Formula	Symmetry	System	Method	Remark	Result	experiment
tetragonal Bi2PdO4	P4/ncc	-	HSE	-	calculated E_g^dir 2.11 eV; calculated E_g^SOC 1.43 eV; calculated smallest direct gap including spin–orbit coupling (SOC) 2.06 eV	-
tetragonal YSc5Mg4	P4/mmm	-	r²SCAN	-	average Bader volume of Y 25.7 Å3; average Bader volume of Sc 21.0 Å3; average Bader volume of Mg 28.1 Å3	-
monoclinic MgBr2·6H2O	C2/m	gap: G0W0	the Bethe-Salpeter equation (on r2SCAN's bands)	-	Bethe-Salpeter binding energy E_b of the first singlet exciton 0.951 eV; energy separation from S_1 to the first bright excitonic state 0.000 meV; energy of the first non-dark singlet exciton relative to the lowest singlet 0.000 meV; total oscillator strength f_tot of the first bright exciton 1.51 per nm³; polarization-maximized oscillator strength of the lowest bright excitonic transition 4.5 per nm³; singlet–triplet exchange splitting of the lowest exciton 146.2 meV	-
Y4PtPS2	P2/m	-	r²SCAN	-	elastic stiffness constant C11 142 GPa; elastic stiffness constant C12 49.8 GPa; elastic stiffness constant C13 69.2 GPa; elastic stiffness constant C22 152 GPa; elastic stiffness constant C23 59.8 GPa; elastic stiffness constant C33 125 GPa	-
tetragonal Y4SiSb2	I-42d	-	r2SCAN+rVV10	-	ρλ along the worst axis 42.3 ×10⁻¹⁶ Ω m²; current spin polarization 76 %	-
trigonal Ca3AuIn3Ge2	P31m	neutral B at an interstitial site, 27-atom cell, chemical potentials of the pure elements	rev-vdW-DF2	doubtful: it includes the strain energy of another functional's geometry	defect formation energy 2.88 eV	-
GdCo9Si2	I41/amd	-	r²SCAN	-	magnetic moment 0.46 μ_B/atom	saturation moment per atom 0.15 μB
Zn2Sn2P3Sb	P1	-	GGA-PBEsol	doubtful: the gap is so narrow that the bands may be inverted	m_h* (harmonic average over directions) 0.077 mₑ	-